{"compound": "Ca3Ce2PuN6", "space_group": "C2/m", "method": "r2SCAN", "conventional cell volume (Z = 2) [Å³]": 372.0}
{"compound": "ZrTa3Nb2N3", "space_group": "Cm", "method": "PBE", "volume of the conventional unit cell (18 atoms) [Å³]": 249.3}